Simulation summary

formula; space group; functional; result
BiCuNF; R3m; rev-vdW-DF2; volume of the unit cell (hexagonal axes, Z = 3) 174.9 Å³
Be4Si2O7(OH)2; Cmc21; rVV10; volume of the unit cell (68 atoms) 617.4 Å³
Pb (elemental lead); Fm-3m; vdW-DF2; volume of the unit cell (4 atoms) 143.8 Å³
GeSnS3Te; P3m1; DFT-LDA; "unit cell volume (6 atoms) 129.4 Å³; volume per atom 21.57 Å³"
La4Si2O7Se3; I41/amd; HSE06 hybrid DFT; "cell volume 2221 Å³; number of formula units Z 8"
Sr2GeTiO6; P-3m1; SevenNet-l3i5 (machine-learned potential); "unit-cell volume (10 atoms) 136.3 Å³; volume per atom 13.63 Å³"
molybdenum tungsten telluride (MoW3Te8); Cc; rVV10; "unit-cell volume 1297 Å³; number of atoms in the cell 48; volume per atom 27.01 Å³"
rock-salt MgS; Fm-3m; PET-MAD-S 1.6 (machine-learned potential); unit cell volume (Z = 4) 141.2 Å³
Cu2CdSnSe4 (copper cadmium tin selenide); Pmm2; PET-OMat-S (machine-learned potential); cell volume V (8 atoms) 203.8 Å³
SrLa8Co4; I4/m; r2SCAN meta-GGA; "cell volume 829.1 Å³; number of atoms in the cell 26; volume per atom 31.89 Å³"
cadmium zinc selenide (CdZnSe2); R3m; PET-OMAD-S+D3(BJ) (machine-learned potential); "cell volume V (hexagonal axes) 292.5 Å³; number of formula units Z 3; volume per atom 24.37 Å³"
AlTlPAs; P3m1; RPBE; "cell volume 105.9 Å³; number of formula units Z 1; volume per atom 26.49 Å³"